Compound; Symmetry; Method; Remark; Result
In3Se2S2; Imma, orthorhombic; PET-MAD-S 1.6 (machine-learned potential); -; unit cell volume (28 atoms) 723.4 Å³
ordered Cd0.5Zn0.5Te; P3m1, trigonal; MACE-MPA-0 (machine-learned potential); -; "unit cell volume (4 atoms) 133.0 Å³; volume per atom 33.24 Å³"
Zr2GeSiO8; C2, monoclinic; rigid-ion Morse (force field); doubtful; "unit cell volume 611.3 Å³; number of atoms in the cell 24"
Li4Mn3CrO8; C2/m, monoclinic; r²SCAN+U; -; "unit cell volume 289.9 Å³; number of atoms in the cell 32"